First-principles data

rock salt titanium carbide (Fm-3m), -0.8% isotropic strain within the (001) plane by r2SCAN → intrinsic resistivity at 300 K 11 micro-ohm cm; vs measured: unstrained TiC (Fm-3m): resistivity = 52 μΩ cm
gold (Fm-3m), biaxially strained by +2% in the (001) plane, cell otherwise fixed by PBEsol → intrinsic resistivity at 300 K 3 micro-ohm cm; vs measured: unstrained Au (fcc, Fm-3m): resistivity = 2.4 μΩ cm (293 K)